Calculated properties

1. monoclinic TeAsI (P2_1/m, no. 11): r²SCAN+D3(BJ) computed E_gap 1.02 eV
2. tetragonal Ba2Ag4Au3In (P-4m2, no. 115): r2SCAN (remark: metallic, and in good metals electrons carry most of the heat) Pugh's ratio B/G 4.81, v_l 2.81 km s⁻¹, shear sound velocity 1.13 km s⁻¹, mean sound velocity v_m 1.29 km s⁻¹, θ_Debye 131 K, theoretical minimum κ_L 0.33 W/(m·K)
3. triclinic AgAuF5(0 1 1) surface (P-1, no. 2), F termination above F and AgAuF, from the bulk band edges: r2SCAN surface electron affinity 7.48 eV
4. tetragonal Al2Sn(BO3)2F2 (I4_1/amd, no. 141), electron self-trapping: r2SCAN self-trapping energy E_ST 0.88 eV, level position below the CBM 2.43 eV, distortion energy E_dist 1.55 eV
5. rhombohedral Sn5(PO4)6 (R-3, no. 148): r2SCAN incompressibility 71 GPa
6. tetragonal ordered CsI0.2Br0.8 (I4/mmm, no. 139): r²SCAN+rVV10 computed minimum vertical gap between the valence and conduction bands 4.37 eV, computed band-gap energy (incl. SOC) 4.05 eV
7. orthorhombic K2CdO2 (Pbcn, no. 60): DD-RSH-CAM with spin-orbit coupling offset of the lowest direct gap above the band gap calculated with DD-RSH-CAM 0.08 eV
8. monoclinic Ag3TcI2Cl6 (C2/m, no. 12): r²SCAN+rVV10 Ag 4d PDOS at E_F (states/eV/Ag atom) 0.38, Tc 4d PDOS at E_F (states/eV/Tc atom) 0.31, I 5p PDOS at E_F (states/eV/I atom) 0.80, Cl 3p PDOS at E_F (states/eV/Cl atom) 0.19
9. trigonal ordered Ge0.5Si0.5O2 (P3_121, no. 152): an optimally tuned hybrid (PBE-based, with a spin-orbit correction) min. direct gap minus E_g (optimally tuned hybrid DFT) 0.11 eV
10. monoclinic Au5Si (Cm, no. 8): r2SCAN average partial charge on gold by Bader partitioning -0.20 e, average partial charge on silicon by Bader partitioning 1.00 e
11. CaCuSn2 (Immm): r2SCAN spectral reflectance R(λ) at 450 nm 55 %, spectral reflectance R(λ) at 550 nm 55 %, spectral reflectance R(λ) at 633 nm 56 %, spectral reflectance R(λ) at 650 nm 57 %
12. La6C2InSb (Fm-3m): r2SCAN N(E) within ~0.2 eV of E_F 0.474 states/eV per atom, isotropic shear modulus μ (Hill approximation) 42.82 GPa, Hill-averaged Young's modulus 105.0 GPa, C11 134.8 GPa, C12 28.67 GPa, C44 37.09 GPa
13. trigonal HfPt3Zn2 (P-3m1, no. 164): r2SCAN DOS at E_F 0.37 per eV per atom
14. monoclinic Sm3IrO7 (Pm, no. 6): r2SCAN average partial charge on samarium by Bader partitioning 2.21 e, average partial charge on iridium by Bader partitioning 2.05 e, average partial charge on oxygen by Bader partitioning -1.24 e
15. PtGa2Cl8 (C2/m): r²SCAN+rVV10 m_h* along a 4.0 mₑ, hole eff. mass (b direction) 12 mₑ
16. monoclinic Ti5CuSb2 (C2/c, no. 15): r²SCAN+rVV10 N(E) within ~0.4 eV of E_F 1.051 states/eV per atom
17. orthorhombic Sr2IrPdAl4 (Amm2, no. 38): r2SCAN wavelength at the reflectance minimum 440 nm, R at the reflectance dip 35 %
18. Li2BaMg(PO4)2 (P-3), holes: r²SCAN+SOC maximum power factor per unit relaxation time (PF/τ) at 300 K 19 ×10¹⁰ W/(m K² s), maximum power factor per unit relaxation time (PF/τ) at 600 K 25 ×10¹⁰ W/(m K² s), maximum power factor per unit relaxation time (PF/τ) at 900 K 24 ×10¹⁰ W/(m K² s)
19. Au6GeBi2 (P-3m1): HSE06 computed band-gap energy (incl. SOC) 0.00 eV
20. C6H6In2F2Se4 (P-1), at 1 GPa: r²SCAN+D3(BJ)-ATM+SOC (remark: doubtful) direction-averaged hole mass m_h (harmonic mean) 2.391 mₑ
21. gamma-PdCl2, 2D form, 2-layer stack: rVV10 cleaving energy 0.35 J/m2
22. post-perovskite CaSnO3: r2SCAN electron effective mass along [100] 0.30 mₑ, effective electron mass in the b direction 0.37 mₑ, electron effective mass along the c axis 0.42 mₑ
23. type-II clathrate Na3Si17: rev-vdW-DF2 formation energy per atom 0.01 eV/atom
24. triclinic ordered CuZn0.5Cd0.5GaS3 (P1, no. 1), -2.4% equibiaxial strain in (001): HSE06 lattice parameter along the a axis 6.504 angstrom, lattice constant b 6.504 angstrom, lattice parameter c 6.766 angstrom, ρ_calc 4.516 g/cm³, mean NN distance 2.285 angstrom, shortest center-to-vertex distance in the Cd coordination polyhedron 2.459 angstrom